Computed values

r²SCAN+rVV10 run on Cd2Sn2Sb3As [No. 5] finished: net moment per formula unit = 0.00 μB